DFT results

- SrAuZn2Ga (No. 107): HSE06 cell volume 213.2 Å³, number of atoms in the cell 10
- HgAlCrS4 (Imma): r2SCAN conventional cell volume 547.1 Å³, number of formula units Z 4
- Y2CoOs3Si4 (P42/nnm): r2SCAN cell volume (20 atoms) 324.0 Å³, volume per atom 16.20 Å³
- LaBiO4 (No. 15): r2SCAN cell volume 348.7 Å³, number of formula units Z 4
- yttrium(III) nitride (YN) (No. 194): r2SCAN volume of the unit cell (Z = 2) 59.88 Å³
- delafossite silver nickel oxide (No. 166): PET-OMat-S (machine-learned potential) volume of the unit cell (hexagonal axes, Z = 3) 143.8 Å³
- WTiMo2Te8 (No. 156): LDA unit cell volume 295.4 Å³, number of atoms in the cell 12, volume per atom 24.62 Å³
- beta-cuprous mercuric iodide (No. 121): LDA volume of the conventional unit cell 408.6 Å³, number of atoms in the cell 14
- Sr3Ag2Al7 (No. 166): r2SCAN volume of the unit cell (hexagonal axes, 36 atoms) 787.0 Å³
- BaZrGe2 (No. 31): LDA cell volume V (8 atoms) 184.7 Å³
- Gd2GeAs2 (No. 72): PBE+U cell volume V 531.4 Å³, number of atoms in the cell 20
- LaPr15I16O80 (No. 5): r2SCAN cell volume V (224 atoms) 3349 Å³
- Mg2LaZn4 (No. 139): PET-OMAD-S (machine-learned potential) volume of the unit cell 264.4 Å³, number of atoms in the cell 14
- Sc7Sn (Fm-3m): r2SCAN unit cell volume 771.2 Å³, number of formula units Z 4
- Pt5Ge (No. 2): HSE06 cell volume V (6 atoms) 91.28 Å³
- In2GeS (No. 115): r2SCAN+rVV10 cell volume 109.6 Å³, number of formula units Z 1
- LaAgW2O8 (C2/m): PET-OMAD-S (machine-learned potential) cell volume 672.0 Å³, number of formula units Z 4
- Ba2ZrTiO6 (No. 38): SevenNet-l3i5+D3(BJ) (machine-learned potential) conventional cell volume (20 atoms) 285.9 Å³
- BaGeP3 (No. 63): r2SCAN unit cell volume 1060 Å³, number of formula units Z 8, volume per atom 26.49 Å³
- K3GdF6 (No. 14): r2SCAN+D4 conventional cell volume 374.0 Å³, number of formula units Z 2
- Zr3TiTa4Si4 (No. 107): r2SCAN+SOC unit cell volume 426.2 Å³, number of formula units Z 2, volume per atom 17.76 Å³
- CdCrPuO6 (No. 163): r2SCAN unit cell volume (Z = 2) 227.0 Å³
- sodium antimony hexafluoride (NaSbF6) (No. 225): MACE-MPA-0 (machine-learned potential) unit-cell volume (32 atoms) 643.0 Å³, volume per atom 20.09 Å³
- CuIn2 (No. 225): r2SCAN unit cell volume (12 atoms) 249.8 Å³